First-principles data

cubic LaAlO3 in Pm-3m / PBEsol+D3(BJ) / unit-cell volume: 52.95 Å³ / number of atoms in the cell: 5
Sm2TiO5 in Pnma / HSE06 / unit-cell volume (32 atoms): 454.1 Å³ / volume per atom: 14.19 Å³